| compound | symmetry | method | remark | result |
|---|---|---|---|---|
| Rb2AgSb | Cmcm | r2SCAN meta-GGA | - | cell volume V 609.0 Å³; number of atoms in the cell 16 |
| Mn₃ZnC | Pm3̄m | r2SCAN meta-GGA | - | cell volume V 62.60 Å³; number of atoms in the cell 5 |
| FePt₄Ni₄ | I4/mmm | HSE06 hybrid DFT | doubtful | cell volume V 239.6 Å³; number of formula units Z 2 |
| Li₃AuSe₂ | R3̄c | PBEsol+D3(BJ) | - | cell volume V (hexagonal axes, Z = 6) 644.3 Å³; volume per atom 17.90 Å³ |